When LuVSe₄ (lutetium vanadium selenide) (I4₁/a, tetragonal) is calculated with LDA, the formation energy is -0.86 eV/atom. We ran r²SCAN on Ce₃O (cerium oxide) (P4/nmm, tetragonal) and found that its formation energy is -1.47 eV/atom. When Zn₃SSe₂ (P3m1, trigonal) is calculated with LDA, the formation energy is -0.72 eV/atom. We ran r²SCAN+rVV10 on MoCoPd₃P₅ (molybdenum cobalt palladium phosphide) (P4/nmm, tetragonal) and found that its formation energy is -0.20 eV/atom. When intermetallic LaCoPd₂Ga₄ (R3̄m, rhombohedral) is calculated with r²SCAN, the formation energy is -0.58 eV/atom. We ran r²SCAN on Hf₂ZrInN (hafnium zirconium indium nitride) (P4/mmm, tetragonal) and found that its formation energy is -0.88 eV/atom. We ran r²SCAN+rVV10 on intermetallic Sr₅Sn₂Bi₆ (Pbam, orthorhombic) and found that its formation energy is -0.80 eV/atom. When GdSbO₂Br₂ (P4mm, tetragonal) is calculated with r²SCAN+rVV10, the formation energy is -2.17 eV/atom.